Calculated properties

Formula	Symmetry	System	Functional	Result
RbNaPb$_2$As$_2$	P3m1	T = 300 K	r2SCAN+rVV10	phonon frequency at 50% of cumulative κ$_{lat}$ (grain size 100 nm) 36 cm-1; phonon frequency at 90% of cumulative κ$_{lat}$ (grain size 100 nm) 58 cm-1
Rb$_2$Pt$_3$S$_4$	Fmmm	T = 600 K	r2SCAN+rVV10	phonon frequency at 50% of cumulative κ$_{lat}$ (grain size 100 nm) 63 cm-1; phonon frequency at 90% of cumulative κ$_{lat}$ (grain size 100 nm) 161 cm-1
NiSiTe	Pca2$_1$	T = 600 K	DFT-r2SCAN	phonon frequency at 50% of cumulative κ$_{lat}$ (grain size 100 nm) 73 cm-1; phonon frequency at 90% of cumulative κ$_{lat}$ (grain size 100 nm) 145 cm-1
ScMoO$_4$	Pbcn	T = 300 K	r2SCAN+U	phonon frequency at 50% of cumulative κ$_{lat}$ (grain size 100 nm) 102 cm-1; phonon frequency at 90% of cumulative κ$_{lat}$ (grain size 100 nm) 234 cm-1
CsAgF$_3$	I4/mcm	T = 300 K	DFT-r2SCAN	phonon frequency at 50% of cumulative κ$_{lat}$ (grain size 100 nm) 61 cm-1; phonon frequency at 90% of cumulative κ$_{lat}$ (grain size 100 nm) 293 cm-1
AgMg$_2$InS$_4$	I$\bar{4}$2m	T = 300 K	DFT-r2SCAN	phonon frequency at 50% of cumulative κ$_{lat}$ (grain size 100 nm) 80 cm-1; phonon frequency at 90% of cumulative κ$_{lat}$ (grain size 100 nm) 151 cm-1
YBiO$_4$	P2$_1$/c	T = 300 K	DFT-r2SCAN	phonon frequency at 50% of cumulative κ$_{lat}$ (grain size 100 nm) 63 cm-1; phonon frequency at 90% of cumulative κ$_{lat}$ (grain size 100 nm) 242 cm-1
Ti$_2$Ru$_3$Sb$_2$	R3m	T = 300 K	DFT-r2SCAN	phonon frequency at 50% of cumulative κ$_{lat}$ (grain size 100 nm) 95 cm-1; phonon frequency at 90% of cumulative κ$_{lat}$ (grain size 100 nm) 190 cm-1
ZnAl2Te2Se2	P1	at 300 K	r2SCAN+rVV10	phonon frequency at 50% of cumulative κ$_{lat}$ (grain size 100 nm) 48 cm-1; phonon frequency at 90% of cumulative κ$_{lat}$ (grain size 100 nm) 95 cm-1
YFeO$_4$	I4$_1$/amd	T = 300 K	r2SCAN+U	phonon frequency at 50% of cumulative κ$_{lat}$ (grain size 100 nm) 91 cm-1; phonon frequency at 90% of cumulative κ$_{lat}$ (grain size 100 nm) 201 cm-1
CrGeVO$_6$	P4$_2$nm	T = 300 K	r2SCAN+U	phonon frequency at 50% of cumulative κ$_{lat}$ (grain size 100 nm) 141 cm-1; phonon frequency at 90% of cumulative κ$_{lat}$ (grain size 100 nm) 331 cm-1
orthoferrite SmFeO$_3$	-	T = 300 K	r2SCAN+U	phonon frequency at 50% of cumulative κ$_{lat}$ (grain size 100 nm) 76 cm-1; phonon frequency at 90% of cumulative κ$_{lat}$ (grain size 100 nm) 284 cm-1
Zn$_2$Ga$_2$O$_5$	R3m	T = 300 K	DFT-r2SCAN	phonon frequency at 50% of cumulative κ$_{lat}$ (grain size 100 nm) 105 cm-1; phonon frequency at 90% of cumulative κ$_{lat}$ (grain size 100 nm) 293 cm-1
Er(SeO$_3$)F	P2$_1$/c	T = 300 K	DFT-r2SCAN	phonon frequency at 50% of cumulative κ$_{lat}$ (grain size 100 nm) 57 cm-1; phonon frequency at 90% of cumulative κ$_{lat}$ (grain size 100 nm) 212 cm-1
NbP$_2$S$_8$	P$\bar{4}$n2	T = 600 K	DFT-r2SCAN	phonon frequency at 50% of cumulative κ$_{lat}$ (grain size 100 nm) 39 cm-1; phonon frequency at 90% of cumulative κ$_{lat}$ (grain size 100 nm) 108 cm-1
β-cobalt tetraborate	-	T = 300 K	r2SCAN+U	phonon frequency at 50% of cumulative κ$_{lat}$ (grain size 100 nm) 144 cm-1; phonon frequency at 90% of cumulative κ$_{lat}$ (grain size 100 nm) 494 cm-1
lithium iron(III) pyrophosphate	P2$_1$	T = 600 K	r2SCAN+U	phonon frequency at 50% of cumulative κ$_{lat}$ (grain size 100 nm) 67 cm-1; phonon frequency at 90% of cumulative κ$_{lat}$ (grain size 100 nm) 225 cm-1
Zn$_3$Mn$_9$O$_{16}$	P$\bar{4}$m2	T = 300 K	r2SCAN+U	phonon frequency at 50% of cumulative κ$_{lat}$ (grain size 100 nm) 92 cm-1; phonon frequency at 90% of cumulative κ$_{lat}$ (grain size 100 nm) 312 cm-1
aluminum thiophosphate	I222	T = 300 K	r2SCAN+rVV10	phonon frequency at 50% of cumulative κ$_{lat}$ (grain size 100 nm) 165 cm-1; phonon frequency at 90% of cumulative κ$_{lat}$ (grain size 100 nm) 314 cm-1
La$_2$ScSbO$_7$	Imma	T = 300 K	DFT-r2SCAN	phonon frequency at 50% of cumulative κ$_{lat}$ (grain size 100 nm) 79 cm-1; phonon frequency at 90% of cumulative κ$_{lat}$ (grain size 100 nm) 284 cm-1
AlMnLa3S7	P6_3	absolute temperature 600 K	DFT-r2SCAN	phonon frequency at 50% of cumulative κ$_{lat}$ (grain size 100 nm) 40 cm-1; phonon frequency at 90% of cumulative κ$_{lat}$ (grain size 100 nm) 118 cm-1
Ba3SrCa2Te6	C2/m	at 300 K	r2SCAN+rVV10	phonon frequency at 50% of cumulative κ$_{lat}$ (grain size 100 nm) 51 cm-1; phonon frequency at 90% of cumulative κ$_{lat}$ (grain size 100 nm) 89 cm-1
Lu2(CN2)3	R-3c	at 300 K	DFT-r2SCAN	phonon frequency at 50% of cumulative κ$_{lat}$ (grain size 100 nm) 66 cm-1
LaCrO5H	P2_1/c	absolute temperature 300 K	DFT-r2SCAN	phonon frequency at 50% of cumulative κ$_{lat}$ (grain size 100 nm) 49 cm-1
Ba$_5$TeSe$_4$	Immm	T = 300 K	r2SCAN+rVV10	phonon frequency at 50% of cumulative κ$_{lat}$ (grain size 100 nm) 57 cm-1; phonon frequency at 90% of cumulative κ$_{lat}$ (grain size 100 nm) 93 cm-1
Mg$_4$B$_6$O$_{12}$Se	I$\bar{4}$3m	T = 300 K	DFT-r2SCAN	phonon frequency at 50% of cumulative κ$_{lat}$ (grain size 100 nm) 146 cm-1; phonon frequency at 90% of cumulative κ$_{lat}$ (grain size 100 nm) 509 cm-1
Sc$_3$RhO$_6$	R$\bar{3}$	T = 600 K	DFT-r2SCAN	phonon frequency at 50% of cumulative κ$_{lat}$ (grain size 100 nm) 101 cm-1; phonon frequency at 90% of cumulative κ$_{lat}$ (grain size 100 nm) 258 cm-1
Mg$_6$CdZnO$_8$	P4/mmm	T = 300 K	DFT-r2SCAN	phonon frequency at 50% of cumulative κ$_{lat}$ (grain size 100 nm) 123 cm-1; phonon frequency at 90% of cumulative κ$_{lat}$ (grain size 100 nm) 350 cm-1
YbCuW$_2$O$_8$	P2/c	T = 600 K	DFT-r2SCAN	phonon frequency at 50% of cumulative κ$_{lat}$ (grain size 100 nm) 53 cm-1; phonon frequency at 90% of cumulative κ$_{lat}$ (grain size 100 nm) 302 cm-1
ErS2	P21/c	at 300 K	DFT-r2SCAN	phonon frequency at 50% of cumulative κ$_{lat}$ (grain size 100 nm) 64 cm-1; phonon frequency at 90% of cumulative κ$_{lat}$ (grain size 100 nm) 169 cm-1